DFT results

intermetallic HfAu$_{2}$ (I4/mmm) | MACE-MPA-0 (machine-learned potential) | lowest optical-branch frequency at the BZ center (negative for an imaginary mode) 96.14 cm^-1
Mg$_{2}$Ba$_{2}$B$_{2}$TeO$_{10}$ (Cmce) | DFT-r2SCAN | hole mass along the a-axis 2.5 m₀ | effective mass of holes in the b direction 20 m₀ | effective mass of holes in the c direction 45 m₀
Ga$_{2}$ZrO$_{5}$ (gallium zirconium oxide) (P2$_{1}$/c) | DFT-r2SCAN | magnetic moment per atom 0.0 Bohr magnetons per atom
corundum-type Nb$_{2}$Co$_{4}$O$_{9}$, at 300 K | r2SCAN+U | cubic anharmonicity of the forces at classical thermal amplitudes as a percentage of the harmonic term 17 | percentage share of four-phonon interactions in the scattering of heat-conducting phonons 8 | wave-like tunneling share of κ$_{L}$ in percent 16
C$_{8}$H$_{12}$ClCu (P$\bar{1}$) | r2SCAN+rVV10 | elastic tensor component C$_{45}$ -0.9 GPa | elastic tensor component C$_{46}$ -0.5 GPa | elastic tensor component C$_{56}$ -1.5 GPa
Hf2Pt2S3Se5, As substituting for S (site 1 of 3) in a sheet, 1 in 9 | DFT-PBEsol (remark: doubtful) | IP 5.4 eV
K$_{2}$Ac$_{2}$NpS$_{6}$ (potassium actinium neptunium sulfide) (C2/m) | r2SCAN+rVV10 | effective DOS N$_{v}$ (T = 300 K) 3.1e+20 cm⁻³ | energy separation to the next valence band of the same spin 0.01 eV | separation of the valence-band edges of the two spin channels 0.62 eV
Cu2PS4 (I-42m) | r2SCAN+D3(BJ)-ATM | V/N 19 Å³ per atom
CoCu$_{2}$SbO$_{5}$ (C2/m) | r2SCAN+U+rVV10 | largest site-resolved magnetic moment 2.55 μ_B | saturation magnetic polarisation J$_{s}$ 0.00 T | min(E$_{non}$-FM) − E$_{FM}$ -12 meV per magnetic atom
K$_{4}$BeP$_{2}$ (potassium beryllium phosphide) (R$\bar{3}$m), at 300 K | r2SCAN+rVV10 | lattice component of thermal conductivity (κ$_{l}$) 1.7 W/(m K) | lattice thermal conductivity without isotope scattering 1.7 W/(m K) | lattice thermal conductivity of a polycrystal with 100 nm grains 1.3 W/(m K) | lattice thermal diffusivity α$_{L}$ 1.4 mm²/s | C$_{V}$/V 1.20 MJ/(m³ K) | mode-heat-capacity-weighted average anharmonic linewidth as a percentage of frequency 4.0
Fe(SeO4)F (P-1) | r2SCAN+U | energy separation to the next valence band of the same spin 0.03 eV
Ibam SiSe2(010) on F-43m TiCoSb(110), fit 2 | r2SCAN+rVV10 with HSE06 band edges | valence band offset ΔE$_{v}$ (positive if lower in the substrate) -1.31 eV | conduction band offset ΔE$_{c}$ (positive if lower in the substrate) -0.0556 eV
intermetallic ScMgZrIr (F$\bar{4}$3m) | DFT-r2SCAN | D(E$_{F}$) 0.18 per eV per atom
Ba$_{7}$SbSe$_{5}$ (Cmcm) | r2SCAN+rVV10 | modulus of elasticity in shear 18.5 GPa | elastic modulus (E) 46.9 GPa | negative ratio of transverse to axial strain 0.27 | D$_{calc}$ 4.90 g/cm³ | bulk modulus (K) 33.9 GPa | universal anisotropy index (5G_V/G$_{R}$ + K$_{V}$/K$_{R}$ − 6) 0.41
Ba$_{2}$CuAl$_{4}$Si$_{3}$ (barium copper aluminum silicide) (P$\bar{4}$m2) | DFT-r2SCAN | imaginary part of the interband dielectric function at 0.5 eV 64 | imaginary part of the interband dielectric function at 0.75 eV 33 | imaginary part of the interband dielectric function at 1 eV 30 | imaginary part of the interband dielectric function at 1.25 eV 26 | imaginary part of the interband dielectric function at 1.5 eV 24 | imaginary part of the interband dielectric function at 2 eV 20
Li7BiO6 (R3) | r2SCANh (remark: without LO-TO splitting) | top zone-centre optical mode 668 cm^-1